Task: estimate the PBEsol result for rock-salt SnS (space group Fm-3m).
Answer: unit cell volume (Z = 4) 193.5 Å³

Q: What does r²SCAN+U give for Na<sub>2</sub>FeAlO<sub>4</sub> (space group P2<sub>1</sub>)?
A: The unit cell volume is 207.0 Å³, the number of formula units Z is 2 and the volume per atom is 12.94 Å³.

Task: estimate the PBEsol result for Zr<sub>2</sub>PdSi<sub>2</sub> (space group Immm).
Answer: unit cell volume (Z = 2) 166.4 Å³

Task: estimate the r2SCAN result for Sc6Ir5 (space group Immm).
Answer: unit cell volume 392.6 Å³, number of atoms in the cell 22 and volume per atom 17.85 Å³

Q: What does LDA give for YLuSi<sub>2</sub>O<sub>7</sub> (space group C2)?
A: The unit cell volume is 273.9 Å³, the number of formula units Z is 2 and the volume per atom is 12.45 Å³.

Q: What does HSE06 give for Y2N (space group R-3m)?
A: The unit cell volume (hexagonal axes, 18 atoms) is 376.7 Å³ and the volume per atom is 20.93 Å³.

Task: estimate the PBE result for Ba<sub>2</sub>ZnO<sub>2</sub>Se (space group P4/mmm).
Answer: unit cell volume 126.3 Å³ and number of formula units Z 1

Task: estimate the r2SCAN result for Sr<sub>2</sub>Au<sub>3</sub>Ga<sub>4</sub>Si<sub>2</sub> (space group Cmmm).
Answer: unit cell volume 461.6 Å³ and number of formula units Z 2

Q: What does LDA give for SnTe2 (space group P63mc)?
A: The unit cell volume (Z = 2) is 176.3 Å³.

Q: What does MACE-MPA-0 (machine-learned potential) give for TaWAl (space group P-6m2)?
A: The unit cell volume is 48.62 Å³ and the number of formula units Z is 1.

Q: What does r2SCAN give for Rh2FeIn (space group P4/mmm)?
A: The unit cell volume (Z = 1) is 59.60 Å³.

Task: estimate the MACE-MPA-0 (machine-learned potential) result for Pb<sub>3</sub>GeO<sub>8</sub> (space group P2).
Answer: unit cell volume (Z = 1) 157.0 Å³

Q: What does r2SCAN give for beta′-NbRu?
A: The unit cell volume (2 atoms) is 31.56 Å³.

Task: estimate the r2SCAN result for Na3SrTa4O12 (space group Im-3).
Answer: unit cell volume 483.2 Å³ and number of formula units Z 2

Task: estimate the r2SCAN result for Ni<sub>3</sub>Te<sub>2</sub>Se<sub>4</sub> (space group C2/m).
Answer: unit cell volume (Z = 2) 347.3 Å³

Task: estimate the r²SCAN+SOC result for WAs (space group Cmcm).
Answer: unit cell volume (Z = 12) 380.9 Å³

Q: What does r2SCAN give for Li2FeBr4 (space group Cmmm)?
A: The unit cell volume (Z = 2) is 324.8 Å³.

Task: estimate the BEEF-vdW result for BaPd<sub>2</sub>P<sub>4</sub> (space group I4/mmm).
Answer: unit cell volume (Z = 2) 288.0 Å³

Task: estimate the SOGGA11 result for Y<sub>4</sub>BiTe<sub>3</sub> (space group Cmmm).
Answer: unit cell volume 479.5 Å³ and number of formula units Z 2

Q: What does PBE give for zinc-blende cobalt mononitride?
A: The unit cell volume is 76.49 Å³ and the number of atoms in the cell is 8.

Task: estimate the r²SCAN+rVV10 result for ZnGa<sub>4</sub> (space group R-3m).
Answer: unit cell volume (hexagonal axes, Z = 3) 252.4 Å³

Q: What does MACE-MPA-0+D3(BJ) (machine-learned potential) give for YScAl2O6 (space group I-42m)?
A: The unit cell volume is 194.6 Å³ and the number of formula units Z is 2.

Q: What does MACE-MPA-0 (machine-learned potential) give for GaSn2Bi (space group I-42d)?
A: The unit cell volume (Z = 4) is 545.2 Å³.

Task: estimate the HSE06 result for titanium monosilicide (TiSi) (space group Cmcm).
Answer: unit cell volume 116.6 Å³ and number of formula units Z 4